DFT results

PbTeO3 in P4_1, No. 76 was studied in r2SCAN, where its theoretical density equals 7.37 g/cc and its energy above the convex hull of competing phases equals -10 meV atom⁻¹. Experiment gives PbTeO3 (triclinic, P-1) a density of 7.356 g/cm³ (X-ray density).
Tl3Ca in Pm-3m, No. 221 was studied in r2SCAN, where its theoretical density equals 9.66 g/cc, its cohesive energy per atom equals 2.37 eV per atom and its N(EF) equals 0.479 per eV per atom.
Ba2ZnTeO6 in Fm-3m was studied in r²SCAN+rVV10, where its theoretical density equals 7.00 g/cc, its energy above the convex hull of competing phases equals -59 meV atom⁻¹ and its cohesive energy per atom equals 4.87 eV per atom.
Re2HfBa3O9 in P4/mmm, No. 123 was studied in r2SCAN, where its theoretical density equals 8.97 g/cc and its cohesive energy per atom equals 6.29 eV per atom.
Co3La2 in Cmce, No. 64 was studied in PBE, where its theoretical density equals 7.83 g/cc, its energy above the convex hull of competing phases equals 5 meV atom⁻¹, its cohesive energy per atom equals 4.79 eV per atom and its N(EF) equals 0.79 per eV per atom.
covellite CuS in P6_3/mmc, No. 194 was studied in r2SCAN, where its theoretical density equals 4.73 g/cc, its cohesive energy per atom equals 3.71 eV per atom and its N(EF) equals 0.28 per eV per atom. In experiments on CuS (P63/mmc), the density is 4.6 g/cm³ (hexagonal, 298 K) and the cohesive energy is 670.2 kJ/mol, or 3.473 eV per atom (standard enthalpy of atomisation at 298 K).
Within PBE, Cu2MgCaAs2 in P-3m1, No. 164 is found to have a theoretical density of 5.10 g/cc, an energy above the convex hull of competing phases of 30 meV atom⁻¹, a cohesive energy per atom of 3.31 eV per atom and a N(EF) of 0.05 per eV per atom.
Within r2SCAN, FeMn3Lu2B4 in P4_2/mcm, No. 132 is found to have a theoretical density of 8.82 g/cc, an energy above the convex hull of competing phases of 50 meV atom⁻¹, a cohesive energy per atom of 5.19 eV per atom and a N(EF) of 0.38 per eV per atom.
NaTi3N4 in Pmmm was studied in r2SCAN, where its theoretical density equals 4.71 g/cc, its cohesive energy per atom equals 5.78 eV per atom and its N(EF) equals 0.183 per eV per atom.
AlPtK in P4/nmm, No. 129 was studied in r²SCAN+rVV10, where its theoretical density equals 5.95 g/cc, its cohesive energy per atom equals 4.13 eV per atom and its N(EF) equals 0.49 per eV per atom.
antifluorite Na2S in Fm-3m, No. 225 (-2% biaxial strain in the (001) plane) was studied in PBEsol, where its theoretical density equals 1.944 g/cc, its mean NN distance equals 2.788 Å, its minimum first-shell coordination distance d_min of S equals 2.788 Å, its longest S–neighbour distance in the first coordination sphere equals 2.788 Å and its relative change in the (001) interplanar spacing equals 1.251 %. In the lab, unstrained Na2S (Fm-3m) shows a density of 1.856 g/cm³ (293 K).
Within r²SCAN+rVV10, ZrBe2Te4 in R-3m, No. 166 is found to have a theoretical density of 5.62 g/cc, an energy above the convex hull of competing phases of 112 meV atom⁻¹, a cohesive energy per atom of 4.00 eV per atom and a N(EF) of 0.21 per eV per atom.
IrCu3Ac4O12 in P2/m, No. 10 was studied in r2SCAN, where its theoretical density equals 9.67 g/cc, its energy above the convex hull of competing phases equals 5 meV atom⁻¹, its cohesive energy per atom equals 5.63 eV per atom and its N(EF) equals 0.26 per eV per atom.
Within r²SCAN+U, Cr7O12 in P1, No. 1 is found to have a theoretical density of 4.88 g/cc and a N(EF) of 0.296 per eV per atom.
NiCdF4 in P2/c, No. 13 was studied in r²SCAN+U, where its theoretical density equals 5.35 g/cc and its energy above the convex hull of competing phases equals 32 meV atom⁻¹.
Within r²SCAN+U, Cr3Sb2AsO12 in Cmmm, No. 65 is found to have a theoretical density of 5.91 g/cc and an energy above the convex hull of competing phases of 33 meV atom⁻¹.
CoFe2P in I-4, No. 82 was studied in r2SCAN, where its theoretical density equals 7.49 g/cc, its energy above the convex hull of competing phases equals 70 meV atom⁻¹, its cohesive energy per atom equals 4.63 eV per atom and its N(EF) equals 0.63 per eV per atom.
Within r2SCAN, LaTaO4 in Cmc21 is found to have a theoretical density of 7.76 g/cc, an energy above the convex hull of competing phases of -49 meV atom⁻¹ and a cohesive energy per atom of 7.39 eV per atom.
GaZnNi2 in P4/mmm, No. 123 was studied in r2SCAN, where its theoretical density equals 8.92 g/cc, its energy above the convex hull of competing phases equals 13 meV atom⁻¹, its cohesive energy per atom equals 3.72 eV per atom and its N(EF) equals 0.50 per eV per atom.
Within r²SCAN+rVV10, Bi2HgCs4 in R-3m, No. 166 is found to have a theoretical density of 4.90 g/cc, an energy above the convex hull of competing phases of -25 meV atom⁻¹ and a cohesive energy per atom of 1.81 eV per atom.
Within r²SCAN+U, Mn2Cu3Ag3O10 in C2/m, No. 12 is found to have a theoretical density of 5.79 g/cc and an energy above the convex hull of competing phases of 19 meV atom⁻¹.
Within PBE, IrBaSi in P2_13, No. 198 is found to have a theoretical density of 8.02 g/cc, an energy above the convex hull of competing phases of 56 meV atom⁻¹, a cohesive energy per atom of 5.25 eV per atom and a N(EF) of 0.76 per eV per atom.
Sn5Au4 in P6_3/mmc, No. 194 was studied in r2SCAN, where its theoretical density equals 10.70 g/cc, its energy above the convex hull of competing phases equals 21 meV atom⁻¹, its cohesive energy per atom equals 3.43 eV per atom and its N(EF) equals 0.38 per eV per atom.
AuAg3O2 in R-3m, No. 166 was studied in r²SCAN+rVV10, where its theoretical density equals 8.81 g/cc, its energy above the convex hull of competing phases equals 55 meV atom⁻¹ and its cohesive energy per atom equals 3.30 eV per atom.